Crystal & Space group & Theory & Result \\
\hline
Sn$_2$Te$_5$ & C2/m, no. 12 & DFT (r2SCAN) & magnetic moment per atom 0.00 μ_B/atom \\
Al$_{0.25}$Ga$_{0.75}$N/Al$_{0.5}$Ga$_{0.5}$N on AlN(0001) & - & HSE06 + spin-orbit coupling & barrier height for electrons going from Al$_{0.25}$Ga$_{0.75}$N to Al$_{0.5}$Ga$_{0.5}$N 0.316 eV; theoretical E$_g$(Al$_{0.25}$Ga$_{0.75}$N) 3.856 eV; theoretical E$_g$(Al$_{0.5}$Ga$_{0.5}$N) 4.367 eV \\